Simulation summary

* brannerite-type ZnV$_2$O$_6$ in C2/m: r²SCAN computed volumetric deformation potential of the energy gap 3.29 eV, computed direct-gap volume deformation potential a$_V$ 3.01 eV